We ran r2SCAN meta-GGA on La₃Rh₄Zn₇ (C2/m, monoclinic) and found that its hull distance is 72 meV/atom, its cohesive energy of the solid is 3.70 eV/atom, its DOS at EF is 0.45 per eV per atom, its unenhanced Sommerfeld coefficient γ is 15.0 mJ/(mol K²) and its volumetric mass density is 8.20 g/cc.